Simulation summary

HSE06 run on Li5Al3Si2P2 (P-4m2) finished: formation energy = -0.54 eV/atom
r2SCAN+rVV10 run on RbMgBr3 (P6_3/mmc, #194) finished: formation energy = -1.85 eV/atom
LDA run on PbCdSe2 (R-3m, #166) finished: formation energy = -0.49 eV/atom
PBE run on SmAlO3 (Pnma), no spin finished: formation energy = -3.25 eV/atom; vs observed: SmAlO3 (perovskite, Pnma): formation enthalpy -1790 kJ/mol (298 K)
PBEsol run on MgZn7 (P-6m2) finished: formation energy = 0.00 eV/atom
PBEsol run on WGeSi (Fdd2, #43) finished: formation energy = -0.08 eV/atom
r2SCAN run on Rb2BeF6 (Fm-3m, #225) finished: formation energy = -2.35 eV/atom
r2SCAN+rVV10 run on Li2WCl6 (C2/m, #12) finished: formation energy = -1.43 eV/atom
r2SCAN run on LaGaSi (P-6m2) finished: formation energy = -0.80 eV/atom
r2SCAN+U run on NbV2O6 (Pc) finished: formation energy = -2.70 eV/atom
r2SCAN+rVV10 run on KAsF6 (P-3, #147) finished: formation energy = -2.65 eV/atom
r2SCAN run on PtGaAl (P4/nmm, #129) finished: formation energy = -0.81 eV/atom